Calculated properties

compound	space group	system	functional	result
cubic Ba₄YBi₃O₁₂	Im3̄m, #229	-	DFT (r2SCAN)	calculated band gap with SOC 0.00 eV
In0.208Sc1.792O3	Ia-3	random alloy	hybrid DFT (HSE06)	calculated band gap with SOC 5.63 eV
orthorhombic BaPdPt	Imma, #74	-	DFT (r2SCAN)	calculated band gap with SOC 0.00 eV
tetragonal SrMnAuP	P4/nmm, #129	-	DFT (r2SCAN)	calculated band gap with SOC 0.00 eV
cubic ZrIrPdGa	F4̄3m, #216	-	DFT (r2SCAN)	calculated band gap with SOC 0.00 eV
YNiSb₀.₇₄₃Bi₀.₂₅₇	F4̄3m, #216	statistically disordered mixed crystal	hybrid DFT (HSE06)	calculated band gap with SOC 0.36 eV; calculated band-gap bowing 0.01 eV
cubic ScAuZnAl	F4̄3m, #216	-	DFT (r2SCAN)	calculated band gap with SOC 0.00 eV